{"compound": "BeTe", "space_group": "F-43m", "system": "Te_i center", "method": "DFT-HSE06", "trap level Et − Ev (2+/+) [eV]": 0.22, "trap depth Ec − Et (2+/+) [eV]": 2.48, "trap level Et − Ev (+/0) [eV]": 0.38, "trap depth Ec − Et (+/0) [eV]": 2.32}
{"compound": "AlMg2AgTe4", "space_group": "I-42m", "system": "H_i center", "method": "r2SCAN+rVV10 with HSE06 band edges", "trap level Et − Ev (+/-) [eV]": 1.14, "trap depth Ec − Et (+/-) [eV]": 1.54}